Calculated properties

Q: What does WC give for Sr5Ba (space group P4/mmm) (on the lattice of Sr5Ca)?
A: The electronic density of states near the Fermi level (within about 0.2 eV) is 1.097 states/eV per atom.

Task: estimate the r²SCAN+rVV10 result for Be5Sb2Te4 (space group I-4m2).
Answer: V/N 23.3 Å³/atom

Task: estimate the rigid-ion Morse (force field) result for Sr6ZrO8 (space group Fm-3m).
Answer: lowest optical-branch frequency at the BZ center (negative for an imaginary mode) 76.69 cm-1

Task: estimate the DFT-r2SCAN result for Ba3Cu4P4 (space group P-3m1).
Answer: 5d-projected local density of states at the Fermi level per eV per barium atom 0.25, 3d-projected local density of states at the Fermi level per eV per copper atom 0.30 and 3p-projected local density of states at the Fermi level per eV per phosphorus atom 0.66

Q: What does r²SCAN+rVV10 give for Sr3BiS4 (space group I4/mmm)?
A: The spectral extent of optical hyperbolicity is 1.87 eV and the mean ε2 over 800–2500 nm (interband only, no Drude term) is 0.32.

Q: What does DFT-r2SCAN give for ThPd6Pb (space group P4/mmm)?
A: The formation energy from the elements is -0.64 eV atom⁻¹.

Task: estimate the DFT-r2SCAN result for sodium gallate (space group Pna21).
Answer: effective mass of electrons 0.38 mₑ

Task: estimate the HISS result for C6H6N4O2 (space group P-1) (-1.5% biaxial strain in the (001) plane).
Answer: calculated direct band gap 4.743 eV and hole effective mass m_h* harmonically averaged over directions 4.734 mₑ